Calculated properties

Crystal & Symmetry & Method & CIELAB lightness & a* (CIELAB colour) & CIE b* & CIE 1976 a,b chroma \\
\hline
Al1 Ge2 In3 La3 & P$\bar{6}$2m & r²SCAN & 79 & -2 & -4 & 4 \\
La5 N1 Sb2 Se1 & P4/mmm & r2SCAN+rVV10 & 59 & 0.00 & -5 & 5 \\
Ba2 In1 Pt4 Sb3 & P$\bar{4}$m2 & r²SCAN & 78 & -2 & 17 & 17 \\
Ga4 Ir3 Pd1 & P4/mmm & r²SCAN & 74 & 2 & 3 & 4 \\
In1 Mg2 Rh4 Ti1 & P4/mmm & r²SCAN & 78 & -1 & 1 & 2 \\
Al6 Cu6 La1 & Immm & r²SCAN & 81 & 0.00 & -2 & 2 \\
Hf2GeAs & R-3m & r²SCAN & 73 & -4 & -3 & 5 \\
dititanium oxide & Pnnm & r²SCAN & 77 & 0.00 & 3 & 3 \\
Sr2Ag3Zn5 & Ibam & r²SCAN & 91 & -1 & 3 & 4 \\
Cu2 La2 Si1 & Cmmm & r²SCAN & 78 & -3 & -1 & 4 \\
Pd5 Sb2 Te2 & C2/m & r²SCAN & 83 & 1 & 5 & 5 \\
Ag2 Au2 Pd2 Pt1 & C2/m & r²SCAN & 82 & 1 & 5 & 5 \\
SnSe & Fmm2 & r2SCAN+rVV10 & 77 & 2 & -5 & 5 \\
Au1 Rh4 Ti3 & P4/mmm & r²SCAN & 80 & 3 & -2 & 3 \\
Mn2RhIr & I4/mmm & r²SCAN & 84 & -1 & -4 & 4 \\
Al1 B6 Hf2 & P6/mmm & r²SCAN & 74 & -1 & 5 & 5 \\
LuPb3 & Pm-3m & r²SCAN & 87 & 1 & 3 & 3 \\
Fe2 Ge2 U1 & I4/mmm & r²SCAN & 74 & -1 & 6 & 6 \\
Ni2 Pt1 Te6 & C2/m & r2SCAN+rVV10 & 85 & -1 & 5 & 5 \\
Mo7 Ti1 & R$\bar{3}$m & r²SCAN & 82 & 1 & 2 & 2 \\
F4 Hg1 Yb1 & P4/mmm & r²SCAN & 21 & 8 & -5 & 9 \\
Ag1 Al2 Pd9 & P4/mmm & r²SCAN & 84 & -1 & 5 & 5 \\
Ga1 Ni7 P2 & I4/mmm & r²SCAN & 81 & 1 & 4 & 4 \\
Sc1 Zr7 & Fm$\bar{3}$m & r²SCAN & 79 & 1 & 5 & 5 \\